Calculated properties

Ba2Ca2Mn3O9 [P3]
functional: r²SCAN
conventional cell volume: 213.4 Å³
number of atoms in the cell: 16

CaTiIr2Ge [I-4m2]
functional: optB88-vdW
unit cell volume (10 atoms): 188.7 Å³
volume per atom: 18.87 Å³

Lu2Ni2Al [Immm]
functional: PBEsol
conventional cell volume (10 atoms): 171.4 Å³

potassium ferrate [Pnma]
functional: r²SCAN+U
unit cell volume (Z = 4): 454.4 Å³
volume per atom: 16.23 Å³

Mg2Nb2S7 [C2/m]
functional: PBEsol
volume of the conventional unit cell (Z = 2): 531.2 Å³

CdB4Ga [Pmmm]
functional: PET-MAD-S 1.6 (machine-learned potential)
conventional cell volume: 63.04 Å³
number of formula units Z: 1
volume per atom: 10.51 Å³

magnesium thiogallate [C2/c]
functional: revPBE
unit cell volume: 1898 Å³
number of formula units Z: 12

Th2Ge [I4/mcm]
functional: r²SCAN
cell volume: 335.8 Å³
number of formula units Z: 4
volume per atom: 27.98 Å³

V2Ir3Ga [P4/mmm]
functional: HSE06
volume of the conventional unit cell: 81.32 Å³
number of formula units Z: 1

cubic GeTe [Fm-3m]
functional: PET-OMat-S (machine-learned potential)
volume of the unit cell: 216.1 Å³
number of atoms in the cell: 8

Zn5O4 [P1]
functional: r²SCAN
cell volume: 888.5 Å³
number of formula units Z: 8

KBiSeTe [R3m]
functional: LDA
unit-cell volume (hexagonal axes, 12 atoms): 375.5 Å³

SrAgI6 [P-1]
functional: LDA
remark: doubtful: it relaxed to a cell whose proportions differ from the given one's by over 8%
unit cell volume (Z = 1): 296.1 Å³
volume per atom: 37.01 Å³

CdZn3SnO6 [R3m]
functional: LDA
unit cell volume (hexagonal axes): 404.7 Å³
number of formula units Z: 3

CuGePS [Pca2_1]
functional: r²SCAN
cell volume V: 299.7 Å³
number of formula units Z: 4
volume per atom: 18.73 Å³

Sc4InB2N7 [Cm]
functional: PBE
cell volume: 331.5 Å³
number of atoms in the cell: 28

IrCu5Al6 [Immm]
functional: r²SCAN
unit cell volume (Z = 2): 312.0 Å³

rutile nickel(II) fluoride
functional: OFR2
cell volume V (6 atoms): 65.52 Å³

zirconium diiodide [P6_3/mmc]
functional: HSE06+D3
unit cell volume: 170.2 Å³
number of atoms in the cell: 6
volume per atom: 28.36 Å³

LaB2N3 [P6_3/mcm]
functional: r²SCAN
unit cell volume: 138.7 Å³
number of atoms in the cell: 12
volume per atom: 11.56 Å³

Sn3Ge3Se3STe2 [Cm]
functional: SOGGA
cell volume V: 591.2 Å³
number of atoms in the cell: 24

rock-salt HfN [Fm-3m]
functional: optB88-vdW
conventional cell volume (Z = 4): 93.17 Å³

Ru3V2O10 [P4_2/mnm]
functional: r²SCAN+rVV10
volume of the conventional unit cell (Z = 2): 302.1 Å³
volume per atom: 10.07 Å³

Be4SeO3 [P-43m]
functional: rSCAN
volume of the conventional unit cell (Z = 1): 73.06 Å³

ZrPtS2Se2 [Pm]
functional: PBE+D3(BJ)
volume of the unit cell (6 atoms): 125.5 Å³
volume per atom: 20.92 Å³

KCoFe2Cl8 [P1]
functional: r²SCAN+U+rVV10
unit-cell volume: 306.1 Å³
number of atoms in the cell: 12

SrZnAsH [P3m1]
functional: MACE-MPA-0+D3(BJ) (machine-learned potential)
unit cell volume (4 atoms): 71.55 Å³
volume per atom: 17.89 Å³

W2CuPt [Pmmm]
functional: r²SCAN
unit cell volume (4 atoms): 58.25 Å³

Li2AlMoO4 [R-3m]
functional: HSE06
volume of the conventional unit cell (hexagonal axes): 200.9 Å³
number of atoms in the cell: 24
volume per atom: 8.370 Å³

lutetium tantalate [P2/c]
functional: r²SCAN
unit cell volume: 142.7 Å³
number of atoms in the cell: 12
volume per atom: 11.89 Å³

KMgInSb2 [Pnma]
functional: r²SCAN+rVV10
unit-cell volume: 647.8 Å³
number of atoms in the cell: 20

Ti3Ni2Ga [P4/mmm]
functional: vdW-DF-cx
volume of the unit cell (Z = 1): 83.26 Å³